r2SCAN+U run on tetragonal CoK3O4 (#121) finished: volume of the conventional unit cell (16 atoms) = 288.0 Å³
PBE run on trigonal Mo2Nb (#164) finished: volume of the conventional unit cell = 49.39 Å³, number of formula units Z = 1, volume per atom = 16.46 Å³